## rhombohedral K2Li2AsBr (R3m)
DFT-LDA results
unit cell volume (hexagonal axes, 18 atoms): 548.6 Å³